formula	space group	system	theory	remark	result
Nb-Mo-Ru compound Nb₃MoRu₂	P4/mmm	-	revTPSS	doubtful: it includes the strain energy of another functional's geometry	heat of formation -0.2 eV/atom
magnesium boron nitride (Mg₃BN₃)	P6₃/mmc	-	DFT-HSE06	-	calculated lowest direct bandgap 2.53 eV
K₂TlAgCl₆ (potassium thallium silver chloride)	P2₁/c	-	r2SCAN+rVV10	-	distance to the convex hull 0.0 meV per atom; atomization energy per atom 3.01 eV/atom; theoretical density 3.78 g/cc; heat of formation with spin-orbit effects included -1.472 eV/atom
Fe-Ru-Pt-Ga compound FeRuPtGa	F4̄3m	-	DFT-r2SCAN	-	wavelength of the dip in reflectivity 530 nm; reflectance at the dip minimum 51 %
Hf4SnC2As	P-6m2	-	MS-B86bl	-	DOS near EF (about ±0.4 eV) 0.322 states/eV per atom
La-Cu-Zn compound La₈CuZn₂	C2/m	-	DFT-r2SCAN	-	absorptive part of the interband relative permittivity at 0.5 eV 102; absorptive part of the interband relative permittivity at 0.75 eV 65; absorptive part of the interband relative permittivity at 1 eV 52; absorptive part of the interband relative permittivity at 1.25 eV 44; absorptive part of the interband relative permittivity at 1.5 eV 37; absorptive part of the interband relative permittivity at 2 eV 23
Gd₆TcO₁₂ (gadolinium technetium oxide)	R3̄	-	DFT-r2SCAN	-	site-projected magnetic moment of Tc 0.57 Bohr magnetons
Cr₄Ti₂Si₃C₃	C2/c	-	DFT-r2SCAN	-	ρ × λ (worst axis) 31.4 ×10⁻¹⁶ Ω m²
orthorhombic GeS2	Fdd2	-	r2SCAN+rVV10	-	occupation n_4s per Ge atom 1.2; occupied Ge 4s band center relative to the valence band maximum -9.74 eV; occupation n_4p per Ge atom 2.2; occupation n_3p per S atom 4.5; occupied S 3p band center relative to the valence band maximum -2.09 eV
PtGaSi (platinum gallium silicide)	P4/nmm	(101) surface, 10.1 Å slab	DFT-r2SCAN	-	average nearest-neighbor distance ⟨dNN⟩ 2.478 Å; film thickness (nucleus to nucleus) 8.346 Å; minimum nearest-neighbour distance 2.418 Å
Pu-Ni-Cd compound PuNi₄Cd	F4̄3m	-	DFT-r2SCAN	-	heat of formation -0.2 eV/atom
amorphous Fe–Co–Ga–P (50 at.% Fe, 26 at.% Co, 5 at.% Ga and 19 at.% P)	-	-	DFT-r2SCAN	a learned potential made the glass	density (d) 7.490 g/cc; mean number of nearest neighbours 12.085; mean bond length 2.546 Å; formation energy E_f -0.128 eV/atom